Computed values

Gd₃MnGaS₇ [P6₃] / r2SCAN / constant-volume heat capacity at 50 K 77 J/(mol K) / constant-volume heat capacity at 100 K 169 J/(mol K) / constant-volume heat capacity at 200 K 251 J/(mol K) / constant-volume heat capacity at 298 K 275 J/(mol K) / constant-volume heat capacity at 600 K 293 J/(mol K) / constant-volume heat capacity at 1000 K 296 J/(mol K)
Ba₄PbCl₁₀ [R-3m] / r²SCAN+rVV10 / constant-volume heat capacity at 50 K 160 J/(mol K) / constant-volume heat capacity at 100 K 285 J/(mol K) / constant-volume heat capacity at 200 K 348 J/(mol K) / constant-volume heat capacity at 298 K 362 J/(mol K) / constant-volume heat capacity at 600 K 370 J/(mol K) / constant-volume heat capacity at 1000 K 374 J/(mol K)
CaHPO4·2H2O [Cc] / r²SCAN+rVV10 / constant-volume heat capacity at 50 K 25 J/(mol K) / constant-volume heat capacity at 100 K 72 J/(mol K) / constant-volume heat capacity at 200 K 133 J/(mol K) / constant-volume heat capacity at 298 K 173 J/(mol K) / constant-volume heat capacity at 600 K 235 J/(mol K) / constant-volume heat capacity at 1000 K 269 J/(mol K); vs measured: heat capacity 197.07 J/(mol K) for CaHPO4(H2O)2 (single crystal, 298 K)
AuOCl [R-3] / r2SCAN / constant-volume heat capacity at 50 K 20.4 J/(mol K) / constant-volume heat capacity at 100 K 35.7 J/(mol K) / constant-volume heat capacity at 200 K 52.8 J/(mol K) / constant-volume heat capacity at 298 K 61.8 J/(mol K) / constant-volume heat capacity at 600 K 70.8 J/(mol K) / constant-volume heat capacity at 1000 K 73.5 J/(mol K)